Simulation summary

thortveitite-type Sc2Ge2O7 (C2/m), electrons; HSE06 + SOC; Seebeck coefficient at 900 K (doping 1e+18 per cm³): -671 μV/K; Seebeck coefficient at 900 K (doping 1e+19 per cm³): -474 μV/K; Seebeck coefficient at 900 K (doping 1e+20 per cm³): -289 μV/K; Seebeck coefficient at 900 K (doping 1e+21 per cm³): -148 μV/K
MgB12C2 (C2/c), at 300 K; DFT-r2SCAN; cubic forces at classical thermal displacements percent of harmonic: 11; four phonon percent of heat carrying phonons scattering: 4; tunnelling percent of conductivity: 2